DFT results

We ran PBEsol on BiScO4 (space group P2/c) and found that its volume of the unit cell is 150.8 Å³ and its number of atoms in the cell is 12.
When Au2NiSn (space group P4/mmm) is calculated with HSE12s, the cell volume (4 atoms) is 69.70 Å³.
We ran WC on MnSe (space group I-4m2) and found that its cell volume is 91.99 Å³ and its number of atoms in the cell is 4.
We ran r2SCAN on La3In4 (space group Cmcm) and found that its unit cell volume is 868.6 Å³, its number of atoms in the cell is 28 and its volume per atom is 31.02 Å³.
We ran MS2 on ordered Mg0.25Zn0.75S (space group P-43m) and found that its cell volume is 162.7 Å³ and its number of atoms in the cell is 8.
When ScGaAl (space group Pmma) is calculated with PET-MAD-S 1.6 (machine-learned potential), the volume of the unit cell is 105.8 Å³ and the number of formula units Z is 2.
When Nb5Ni2 (space group I4/mmm) is calculated with PET-MAD-S 1.6 (machine-learned potential), the volume of the conventional unit cell (14 atoms) is 224.3 Å³.
When TaIrTiAl (space group F-43m) is calculated with MACE-MPA-0 (machine-learned potential) (remark: not the ground state), the volume of the unit cell (16 atoms) is 248.4 Å³.
We ran r2SCAN on InAlO2 (space group Pna2_1) and found that its volume of the conventional unit cell is 257.8 Å³, its number of formula units Z is 4 and its volume per atom is 16.11 Å³.
When NbIrSi (space group Pnma) is calculated with MACE-MPA-0 (machine-learned potential), the volume of the unit cell is 179.8 Å³ and the number of atoms in the cell is 12.
We ran PBE on Ni8In3Bi (space group P-6m2) and found that its cell volume is 174.5 Å³ and its number of atoms in the cell is 12.
When face-centered cubic Li is calculated with r2SCAN, the unit cell volume is 84.07 Å³, the number of atoms in the cell is 4 and the volume per atom is 21.02 Å³.
We ran r2SCAN on KSr2GdSn12O16 (space group P3) and found that its unit cell volume (32 atoms) is 597.1 Å³ and its volume per atom is 18.66 Å³.
We ran r²SCAN+D3(BJ) on Bi8TeSe3O2 (space group Pm) and found that its cell volume is 412.1 Å³ and its number of formula units Z is 1.
When LaZnSn (space group P6_3/mmc) is calculated with r2SCAN, the volume of the conventional unit cell is 315.6 Å³ and the number of atoms in the cell is 12.
We ran SevenNet-0 (machine-learned potential) on Zr3B4 (space group Immm) and found that its unit cell volume is 172.2 Å³, its number of atoms in the cell is 14 and its volume per atom is 12.30 Å³.
When Tl3AsSe3 (space group R3m) is calculated with MS2, the cell volume V (hexagonal axes) is 603.7 Å³ and the number of formula units Z is 3.
When Ni2CuGa (space group Fm-3m) is calculated with r2SCAN, the unit-cell volume is 181.1 Å³ and the number of formula units Z is 4.
When HfPdCuIn (space group Imm2) is calculated with r2SCAN, the volume of the unit cell (8 atoms) is 134.6 Å³.
When Mn2Fe2Co (space group Fmmm) is calculated with r2SCAN (remark: doubtful: it relaxed to a cell whose proportions differ from the given one's by over 8%), the unit cell volume (20 atoms) is 253.2 Å³ and the volume per atom is 12.66 Å³.
We ran r2SCAN on V3Cr3Si2 (space group R32) and found that its unit cell volume (hexagonal axes) is 286.3 Å³ and its number of formula units Z is 3.
When MgZn6O7 (space group Imm2) is calculated with rigid-ion Morse (force field), the unit cell volume (28 atoms) is 328.2 Å³ and the volume per atom is 11.72 Å³.
When Ga3Al5Sb7As (space group R3m) is calculated with MACE-MPA-0 (machine-learned potential), the cell volume V (hexagonal axes) is 1392 Å³ and the number of atoms in the cell is 48.
We ran PBE+D3(BJ) on ordered GaTe0.5Se0.5 (space group P3m1) and found that its volume of the unit cell (16 atoms) is 435.1 Å³.